Simulation summary

Q: What does the RPA on the bulk modulus (on r²SCAN's orbitals) give for KMgCl₃ (Pm-3m)?
A: The B_RPA is 37.8 GPa.